Simulation summary

When Se at the O position (Se_O) in plattnerite (PbO2) (1/16 substitution) is calculated with r²SCAN, the substitution energy is 2.77 eV.
We ran r²SCAN on In at the Ti position (In_Ti) in CaTiGeO5 (C2/c) (1/4 substitution) and found that its substitution energy is 7.14 eV.
We ran OFR2 on Rh substituting for Co in Co2FeSi (Fm-3m) (1 in 16) (remark: doubtful: it includes the strain energy of another functional's geometry) and found that its substitution energy is 0.22 eV.
We ran r²SCAN on Pb on a lattice site (Pb_W) in W (Im-3m) (1/54 substitution) (remark: doubtful) and found that its substitution energy is 3.09 eV.
When Lu at the Nb position (Lu_Nb) in A15 Nb3Au (1/24 substitution) is calculated with PBEsol, the substitution energy is -0.01 eV.
We ran PBEsol on Ag at the Pt position (Ag_Pt) in PtNiAl2 (I-4m2) (1/9 substitution) (remark: doubtful) and found that its substitution energy is 1.87 eV.
We ran r²SCAN on Pt at the Pd position (Pt_Pd) (site 1 of 5) in MgPd14Sb (P4/mmm) (1/28 substitution) and found that its substitution energy is -0.10 eV.
We ran r2SCAN+D3(BJ) on Ga at the Al position (Ga_Al) in In5AlAs6 (C2) (1/4 substitution) (remark: doubtful: it includes the strain energy of another functional's geometry) and found that its substitution energy is 0.37 eV.
When Ga at the Sn position (Ga_Sn) in Ca2SnO4 (Pbam) (1/8 substitution) is calculated with r²SCAN, the substitution energy is 2.37 eV.
We ran PBEsol on Ta substituting for Mg in MgC2 (P42/mnm) (1 in 16) and found that its substitution energy is 1.17 eV.
When Co at the Fe position (Co_Fe) in Zr3FeN (Cmcm) (1/6 substitution) is calculated with PBEsol, the substitution energy is -0.43 eV.
We ran HSE06 on Sb at the Ge position (Sb_Ge) (5-fold site) in Y2Cu4AlGe3 (C222) (1/9 substitution) and found that its substitution energy is -0.05 eV.
We ran r²SCAN on Co substituting for Cu in LaScCu4 (Cmmm) (1 in 16) and found that its substitution energy is 0.65 eV.
We ran PBEsol on Sc at the Ag position (Sc_Ag) in chalcopyrite AgAlTe2 (1/10 substitution) and found that its substitution energy is 0.32 eV.
We ran PBEsol on N at the O position (N_O) (next to 2 Si) in V2Si2O7 (Fd-3m) (1/28 substitution) and found that its substitution energy is 2.82 eV.
We ran SevenNet-l3i5 (machine-learned potential) on Cl at the S position (Cl_S) (next to 4 Ba and 2 La) in Ba5La3S8 (R-3m) (1/16 substitution) and found that its substitution energy is 0.73 eV.
We ran HSE06 on B substituting for C (next to 3 Ti and 3 V) in Ti4VAl2C3 (R-3m) (1 in 12) and found that its substitution energy is 0.95 eV.
When C at the P position (C_P) in B8 AlP (1/18 substitution) is calculated with PET-OMAD-S (machine-learned potential), the substitution energy is 2.19 eV.
We ran PET-OMat-S (machine-learned potential) on Rh at the Ge position (Rh_Ge) in A15 Nb3Ge (1/8 substitution) and found that its substitution energy is 0.26 eV.
When O at the F position (O_F) (next to 4 Rb) in Rb3PdF5 (P4/mbm) (1/20 substitution) is calculated with LDA (remark: doubtful: it includes the strain energy of another functional's geometry), the substitution energy is 4.43 eV.
We ran LDA on Pt at the Li position (Pt_Li) in Li2Ba2ZrS5 (C2/m) (1/6 substitution) (remark: doubtful: it includes the strain energy of another functional's geometry) and found that its substitution energy is 2.82 eV.
We ran SevenNet-0 (machine-learned potential) on Cr at the vanadium position (Cr_V) in a sheet of HfVS2Se2 (1/6 substitution) and found that its substitution energy is 0.53 eV.
We ran r²SCAN on S at the Te position (S_Te) in kesterite Cu2ZnGeTe4 (1/16 substitution) and found that its substitution energy is -0.37 eV.
When Sb on a lattice site (Sb_Fe) in fcc Fe (1/27 substitution) is calculated with HSE06, the substitution energy is 0.05 eV.
When Sb substituting for Bi (next to 3 Cl and 3 Se) in Bi2SSeCl2 (P3m1) (1 in 8) is calculated with r2SCAN+D4 (remark: doubtful: it includes the strain energy of another functional's geometry), the substitution energy is 0.51 eV.
We ran r²SCAN on C at the B position (C_B) in hR24-WB3 (1/24 substitution) and found that its substitution energy is 1.49 eV.
We ran HSE06 on Al at the Ge position (Al_Ge) in Sn2GeSi2 (C2/m) (1/6 substitution) (remark: doubtful: it includes the strain energy of another functional's geometry) and found that its substitution energy is 0.41 eV.
When Cd at the Na position (Cd_Na) (5-fold site) in Na2MnP2O7 (P-1) (1/8 substitution) is calculated with HSE06, the substitution energy is 3.69 eV.
We ran PET-OMat-S (machine-learned potential) on Ni at the Ir position (Ni_Ir) (site 3 of 4) in V2IrCoGe2 (Pm) (1/8 substitution) and found that its substitution energy is 0.34 eV.
When Cl at the Te position (Cl_Te) in Bi2O2Te (I4/mmm) (1/5 substitution) is calculated with PET-OMAD-S (machine-learned potential), the substitution energy is -1.12 eV.
When Hf at the Zr position (Hf_Zr) (8-fold site) in ZrNiCuAl (P-6m2) (1/8 substitution) is calculated with BEEF-vdW (remark: doubtful: it includes the strain energy of another functional's geometry), the substitution energy is 0.07 eV.
We ran HSE06 on Pb substituting for In in SrPtIn (P31m) (1 in 9) and found that its substitution energy is 0.20 eV.